Simulation summary

With r2SCAN, we obtain for In2Al2NP3 [Cm] a conventional cell volume (Z = 2) of 326.9 Å³.
With optB88-vdW, we obtain for 2H-tungsten(IV) sulfide [P6₃/mmc, hexagonal] a volume of the conventional unit cell (Z = 2) of 110.3 Å³ and a volume per atom of 18.38 Å³.